First-principles data

Compound & Space group & System & Functional & Result \\
\hline
Zr2NiRuBi2 & I-42d & 99Ru Mössbauer spectrum & r²SCAN & δ(Ru) relative to metallic Ru -0.37 mm/s; Ru quadrupole interaction eQV_zz 0.04 mm/s; EFG V_zz (Ru) 0.57 ×10²¹ V/m²; η of the EFG at Ru 0.00 \\
MgRuP & P4/nmm, no. 129 & recoil-free γ-ray resonance absorption by ruthenium-99 & r²SCAN & δ(Ru) relative to metallic Ru -0.44 mm/s; Ru quadrupole interaction eQV_zz 0.16 mm/s; EFG V_zz (Ru) 2.13 ×10²¹ V/m²; η of the EFG at Ru 0.00 \\
CeRuSi3 & I4mm & 99Ru Mössbauer spectrum & r²SCAN & δ(Ru) relative to metallic Ru -0.13 mm/s; Ru quadrupole interaction eQV_zz -0.30 mm/s; EFG V_zz (Ru) -3.93 ×10²¹ V/m²; η of the EFG at Ru 0.08 \\
CeNiRu2B2 & Cmmm, no. 65 & recoil-free γ-ray resonance absorption by ruthenium-99 & r²SCAN & δ(Ru) relative to metallic Ru -0.15 mm/s; Ru quadrupole interaction eQV_zz 0.54 mm/s; EFG V_zz (Ru) 6.99 ×10²¹ V/m²; η of the EFG at Ru 0.82 \\
La3Ru2Au & P4/mmm, no. 123 & recoil-free γ-ray resonance absorption by ruthenium-99 & r²SCAN & δ(Ru) relative to metallic Ru -0.02 mm/s; Ru quadrupole interaction eQV_zz 0.16 mm/s; EFG V_zz (Ru) 2.07 ×10²¹ V/m²; η of the EFG at Ru 0.00 \\
Ba2NiRuGa6 & R-3m, no. 166 & recoil-free γ-ray resonance absorption by ruthenium-99 & r²SCAN & δ(Ru) relative to metallic Ru -0.36 mm/s; Ru quadrupole interaction eQV_zz -0.10 mm/s; EFG V_zz (Ru) -1.35 ×10²¹ V/m²; η of the EFG at Ru 0.00 \\
Sr3Ru4Ga4 & I-43m & 99Ru Mössbauer spectrum & r²SCAN & δ(Ru) relative to metallic Ru -0.23 mm/s; Ru quadrupole interaction eQV_zz -0.51 mm/s; EFG V_zz (Ru) -6.53 ×10²¹ V/m²; η of the EFG at Ru 0.00 \\
ZrRuGa5 & P4/mmm, no. 123 & recoil-free γ-ray resonance absorption by ruthenium-99 & r²SCAN & δ(Ru) relative to metallic Ru -0.39 mm/s; Ru quadrupole interaction eQV_zz 0.10 mm/s; EFG V_zz (Ru) 1.29 ×10²¹ V/m²; η of the EFG at Ru 0.00 \\
Ru(NH3)4(HSO3)2 & P21/c, no. 14 & recoil-free γ-ray resonance absorption by ruthenium-99 & r2SCAN+rVV10 & δ(Ru) relative to metallic Ru -0.49 mm/s; Ru quadrupole interaction eQV_zz -0.13 mm/s; EFG V_zz (Ru) -1.65 ×10²¹ V/m²; η of the EFG at Ru 0.58 \\
Mg8RuAg2 & C2/m, no. 12 & recoil-free γ-ray resonance absorption by ruthenium-99 & r²SCAN & δ(Ru) relative to metallic Ru -0.41 mm/s; Ru quadrupole interaction eQV_zz -0.17 mm/s; EFG V_zz (Ru) -2.19 ×10²¹ V/m²; η of the EFG at Ru 0.57 \\
RuBrCl5 & C2/c, no. 15 & recoil-free γ-ray resonance absorption by ruthenium-99 & r2SCAN+rVV10 & δ(Ru) relative to metallic Ru -0.40 mm/s; Ru quadrupole interaction eQV_zz 0.53 mm/s; EFG V_zz (Ru) 6.83 ×10²¹ V/m²; η of the EFG at Ru 0.41 \\
Ca2Ni3RuAs4 & P-4m2 & 99Ru Mössbauer spectrum & r²SCAN & δ(Ru) relative to metallic Ru -0.51 mm/s; Ru quadrupole interaction eQV_zz -0.30 mm/s; EFG V_zz (Ru) -3.92 ×10²¹ V/m²; η of the EFG at Ru 0.00 \\
ScRuB2 & Pnma, no. 62 & recoil-free γ-ray resonance absorption by ruthenium-99 & r²SCAN & δ(Ru) relative to metallic Ru -0.12 mm/s; Ru quadrupole interaction eQV_zz 0.46 mm/s; EFG V_zz (Ru) 5.94 ×10²¹ V/m²; η of the EFG at Ru 0.68 \\
La3Ru2Cu & P4/mmm, no. 123 & recoil-free γ-ray resonance absorption by ruthenium-99 & r²SCAN & δ(Ru) relative to metallic Ru -0.03 mm/s; Ru quadrupole interaction eQV_zz 0.19 mm/s; EFG V_zz (Ru) 2.45 ×10²¹ V/m²; η of the EFG at Ru 0.00 \\
Bi2RuO6 & P42/mnm, no. 136 & recoil-free γ-ray resonance absorption by ruthenium-99 & r²SCAN & δ(Ru) relative to metallic Ru -0.01 mm/s \\
Hf4RuIr3 & I4/mmm, no. 139 & recoil-free γ-ray resonance absorption by ruthenium-99 & r²SCAN & δ(Ru) relative to metallic Ru -0.19 mm/s; Ru quadrupole interaction eQV_zz 0.05 mm/s; EFG V_zz (Ru) 0.61 ×10²¹ V/m²; η of the EFG at Ru 0.00 \\
Y5RuZn4 & P4/mmm, no. 123 & recoil-free γ-ray resonance absorption by ruthenium-99 & r²SCAN & δ(Ru) relative to metallic Ru -0.11 mm/s; Ru quadrupole interaction eQV_zz 0.28 mm/s; EFG V_zz (Ru) 3.56 ×10²¹ V/m²; η of the EFG at Ru 0.00 \\
AuRuTe4 & P2/m, no. 10 & recoil-free γ-ray resonance absorption by ruthenium-99 & r2SCAN+rVV10 & δ(Ru) relative to metallic Ru -0.55 mm/s; Ru quadrupole interaction eQV_zz 0.26 mm/s; EFG V_zz (Ru) 3.39 ×10²¹ V/m²; η of the EFG at Ru 0.74 \\
ScRu & Imma, no. 74 & recoil-free γ-ray resonance absorption by ruthenium-99 & r²SCAN & δ(Ru) relative to metallic Ru -0.08 mm/s; Ru quadrupole interaction eQV_zz 0.26 mm/s; EFG V_zz (Ru) 3.33 ×10²¹ V/m²; η of the EFG at Ru 0.35 \\
La3RuSb & Pnma, no. 62 & recoil-free γ-ray resonance absorption by ruthenium-99 & r2SCAN+rVV10 & δ(Ru) relative to metallic Ru 0.31 mm/s; Ru quadrupole interaction eQV_zz 0.80 mm/s; EFG V_zz (Ru) 10.4 ×10²¹ V/m²; η of the EFG at Ru 0.87 \\